First-principles data

ellisite (Tl3AsS3) (space group R3m) by DFT-PBE => volume of the unit cell (hexagonal axes, 21 atoms) 612.1 Å³, volume per atom 29.15 Å³